Calculated properties

| Compound | Space group | Case | Theory | Remark | Result | expt. |
|---|---|---|---|---|---|---|
| Ni3Pt4V2 | C2/m | - | r2SCAN meta-GGA | - | interband part of Im ε(ω) at a photon energy of 3 eV 19; interband part of Im ε(ω) at a photon energy of 5 eV 6.5 | - |
| α-Sn | Fd-3m | - | optB86b-vdW | - | frequency of the q = 0 transverse optical mode 177 cm⁻¹; zone-centre longitudinal optic mode frequency 177 cm⁻¹ | zone-centre TO phonon 6 THz (α (diamond type)), zone-centre LO phonon 197 cm⁻¹ (α-Sn, diamond structure, degenerate with TO) |
| RbS2Y | R-3m | under an applied pressure of 1 GPa | HSE06@PBE | - | calculated smallest valence-to-conduction band gap at the same k-point 4.005 eV | - |
| P6_3mc CdS(10-10)/P6_3/mmc InGaO3(10-10) junction | - | - | r2SCAN+rVV10 with HSE06 band edges | - | Ev(film) - Ev(substrate) 1.05 eV; Ec(film) - Ec(substrate) -0.06 eV | - |
| C4H11NO2 | P2_1/c | under an applied pressure of 1.5 GPa | r2SCAN+D3(BJ) | - | softest optical mode frequency at q = 0 (negative if unstable) 73.85 cm⁻¹ | - |
| CoF6InTl | C2/m | - | HSE06 hybrid DFT | - | max abs(m) in Co atomic spheres 2.62 μ_B | - |
| NaAgReCl6 | P-31c | - | r2SCAN+rVV10 | - | conduction-band effective mass parallel to the ab plane 5.6 mₑ; me*[001] 15 mₑ | - |
| Cr6Al2O | P-3m1 | - | MACE-MPA-0 (machine-learned potential) | doubtful: it relaxed to a cell whose proportions differ from the given one's by over 8% | elastic constant C44 75.76 GPa; polycrystalline Poisson's ratio ν (Hill average) 0.282; longitudinal acoustic velocity (polycrystalline average) 5.509 km/s; polycrystalline transverse sound velocity 3.035 km/s; Debye temperature from elastic constants 395.1 K | - |
| AsBaIr2P | I4mm | - | r2SCAN meta-GGA | - | electric field gradient Vzz at Ba -8.00 ×10²¹ V/m²; Ba-site field-gradient asymmetry parameter 0.00; abs(CQ) for Ba 45.6 MHz; highest ν_NQR(Ba) 22.8 MHz; electric field gradient Vzz at As -5.12 ×10²¹ V/m²; As-site field-gradient asymmetry parameter 0.00 | - |
| B2Pt2Rh3 | C2/m | - | r2SCAN meta-GGA | - | net spin magnetisation including spin-orbit coupling 0.00 μB per formula unit | - |
| Si23P7Sr3.3O66.7 glass | - | - | r2SCAN+rVV10 | a learned potential made the glass; the cells have voids | minimum thermal conductivity at 300 K (Cahill-Pohl model) 0.93 W m⁻¹ K⁻¹; glass-limit thermal conductivity from Cahill's formula for T ≫ ΘD 1.0 W m⁻¹ K⁻¹; longitudinal acoustic (LA) sound velocity vLA 5.01 km/s; shear sound velocity 3.01 km/s | - |
| Au2PbY2 | P4_2/mnm | - | r2SCAN meta-GGA | - | reflectivity (450 nm) 57 %; reflectivity (550 nm) 64 %; reflectivity (633 nm) 65 %; reflectivity (650 nm) 65 % | - |
| Al5P3Se3 | Pmm2 | - | HSE06 + spin-orbit coupling | - | undoped conductivity σ along lattice vector a divided by scattering time τ at 900 K 0.00040 ×10¹⁸ per Ω m s; relaxation-time-normalized electrical conductivity of the undoped crystal parallel to the b axis at 900 K 0.00014 ×10¹⁸ per Ω m s; intrinsic σ/τ along c at 900 K 0.00019 ×10¹⁸ per Ω m s | - |
| CaPtO3 | P6322 | - | GW (G₀W₀@r2SCAN) | - | calculated smallest valence-to-conduction band gap at the same k-point 4.453 eV | - |
| La12Ni6Sb | Im-3 | - | r2SCAN meta-GGA | - | Fermi-level density of states 1.18 per eV per atom | - |
| BaPt(BO3)2 | R-3 | - | r2SCAN meta-GGA | - | single-crystal elastic constant C15 -15.1 GPa | - |
| PbTe | I4/mmm | - | r2SCAN+rVV10 | - | hole effective mass in the ab plane 1.3 mₑ; effective mass of holes in the c direction 0.16 mₑ | PbTe (halite, Fm-3m): hole mass 0.14 m_e (density-of-states) |
| Mn6Sn6Zr | P6/mmm | - | r2SCAN meta-GGA | - | root-mean-square displacement of zirconium along the c axis at 298 K 0.099 angstrom; rms displacement of Zr perpendicular to c at 298 K 0.085 angstrom; root-mean-square displacement of manganese along the c axis at 298 K 0.086 angstrom; rms displacement of Mn perpendicular to c at 298 K 0.087 angstrom; root-mean-square displacement of tin along the c axis at 298 K 0.078 angstrom; rms displacement of Sn perpendicular to c at 298 K 0.088 angstrom | - |
| Ag3La5 | P6_3/mcm | - | r2SCAN meta-GGA | - | shortest La–Ag bond length 3.17 angstrom | - |
| Tl3Zn2CrF9 | C2/m | - | r2SCAN+U shifted to the HSE06 gap | - | zero-frequency electronic refractive index 1.80; ε∞ 3.23; 589 nm refractive index 1.83; static electronic birefringence 0.012; birefringence at 589 nm 0.021; Vd 27 | - |
| AsGa4InSb4 | R3m | (11-20) face, 6.5 Å thick | DFT (PBEsol) | - | conduction band minimum below the vacuum level 4.7 eV | - |
| Y3Mg3Ir2Ag | P-62m | (11-20) surface, ending in half a plane of Mg over 2 Y | r2SCAN meta-GGA | - | workfunction 2.9 eV | - |
| AuPd8Sn2 | Immm | neutral vacancy on the palladium sublattice (V_Pd) (next to 1 Au, 8 Pd and 3 Sn), 33-atom host supercell, chemical potentials taken from the elemental phases | r2SCAN meta-GGA | - | ΔEf 1.0 eV | - |
| P2_1/m MoTe2(001) on C2/m As2Te3(001) | - | - | r2SCAN+rVV10 | this method failed a lab check: work of separation | work of interfacial separation 0.27 J/m^2 | - |
| Al10TiW | P312 | - | DFT (PBEsol) | - | volume per atom 16 Å³ per atom | - |
| Ag3La2PdSn4 | P-4m2 | - | r2SCAN meta-GGA | - | reflectivity (450 nm) 49 %; reflectivity (550 nm) 52 %; reflectivity (633 nm) 55 %; reflectivity (650 nm) 55 % | - |
| Al2As2In3Sb3 | Cm | under an applied pressure of 1.5 GPa | HSE06 hybrid DFT | - | length of lattice vector a 14.43 angstrom; lattice parameter b 4.347 angstrom; cell length c 10.60 angstrom; mass per unit volume 5.239 g/cc; avg. NN distance rNN 2.565 angstrom; distance from arsenic to the closest atom in its first coordination shell 2.444 angstrom | - |
| MgTe | R-3m | T = 300 K | r2SCAN+rVV10 | - | phonon frequency at which cumulative κ_lat reaches 50% of the total 34 cm⁻¹; phonon frequency at which cumulative κ_lat reaches 90% of the total 74 cm⁻¹ | - |
| AlInIr6V4 | I4/mmm | - | mBEEF | doubtful: the cell and its end members may not have kept one structure | mixing enthalpy with respect to P4/mmm V2Ir3Al and P4/mmm V2Ir3In 34.22 meV per atom | - |
| CsLiMnSe2 | I-4m2 | - | r2SCAN+rVV10 | - | ΔE_hull 0.0 meV per atom; atomisation energy per atom 3.60 eV per atom; mass per unit volume 4.46 g/cc | - |
| Ba3GaO4F | I4/mcm | - | r2SCAN meta-GGA | - | ⟨q_Bader⟩(Ba) 1.57 e; ⟨q_Bader⟩(Ga) 1.79 e; ⟨q_Bader⟩(O) -1.41 e; ⟨q_Bader⟩(F) -0.86 e | - |
| Br2Fe | P-3m1 | - | rev-vdW-DF2 | - | ΔEf -0.4 eV per atom | formation enthalpy -249.8 kJ/mol (298 K) |